Crystal & Symmetry & Functional & Result \\
\hline
lanthanum orthoniobate (LaNbO4) & No. 141 & r2SCAN meta-GGA & per-atom electron population of the occupied La(5d) states 1.1; VBM-referenced center of mass of the occupied La 5d partial DOS -2.03 eV; per-atom electron population of the occupied La(4f) states 0.2; VBM-referenced center of mass of the occupied La 4f partial DOS -1.14 eV; per-atom electron population of the occupied Nb(4d) states 2.7; VBM-referenced center of mass of the occupied Nb 4d partial DOS -2.57 eV \\
F13Tl5Zr2 & No. 12 & r2SCAN meta-GGA & per-atom electron population of the occupied F(2p) states 5.6; VBM-referenced center of mass of the occupied F 2p partial DOS -2.71 eV \\
Al8YZr3 & No. 160 & r2SCAN meta-GGA & per-atom electron population of the occupied Y(4d) states 2.3; occupied Y 4d band centre relative to EF -2.08 eV; per-atom electron population of the occupied Zr(4d) states 3.2; occupied Zr 4d band centre relative to EF -1.74 eV; per-atom electron population of the occupied Al(3p) states 2.3; occupied Al 3p band centre relative to EF -3.62 eV \\
MgCuSn & F-43m & r2SCAN meta-GGA & per-atom electron population of the occupied Cu(3d) states 9.8; occupied Cu 3d band centre relative to EF -3.45 eV; per-atom electron population of the occupied Sn(5s) states 1.7; occupied Sn 5s band centre relative to EF -7.39 eV; per-atom electron population of the occupied Sn(5p) states 3.6; occupied Sn 5p band centre relative to EF -2.62 eV \\